Simulation summary

| compound | space group | system | functional | remark | result | observed |
|---|---|---|---|---|---|---|
| Y12Co6Ni | Im-3, No. 204 | - | r2SCAN | - | electric field gradient Vzz at Ni 0.00 ×10²¹ V/m² | - |
| HfSiO4 | I41/amd, No. 141 | hafnium–oxygen divacancy (Va_Hf–Va_O) | HSE06 | v_Hf–v_O(-4) may not be converged; v_Hf(-4) may not be converged | association energy (positive = bound) for Va_Hf′′′′ + Va_O^{×} ⇌ (Va_Hf-Va_O)′′′′ 0.88 eV | - |
| HfWO4 | I41md, No. 109 | - | HSE06 | doubtful | theoretical band gap 0.70 eV | - |
| Ag2AsS2 | C2/m, No. 12 | - | r2SCAN | - | NN As–S separation 2.22 Å; NN Ag–S separation 2.49 Å | - |
| Co2SiO4 | Pnma | - | r²SCAN+U | - | ΔEf -2.07 eV per atom | formation enthalpy -1412 kJ/mol (olivine, 298.15 K) |
| Hf2Fe2RhIrAl2 | P-4m2, No. 115 | - | r2SCAN | - | energy above the ground-state hull 79 meV/atom; cohesive energy 5.92 eV per atom; mass density 11.77 g/cm^3; energy of formation including the spin-orbit interaction -0.694 eV per atom | - |
| RbK2Cu3As2 | R-3m, No. 166 | - | TASK | - | theoretical lowest direct band-gap energy E_dir 1.815 eV | - |
| Ni4GaSi | Pmc21, No. 26 | - | r2SCAN | - | imaginary part of the interband dielectric function at 3 eV 9.5; imaginary part of the interband dielectric function at 5 eV 9.3 | - |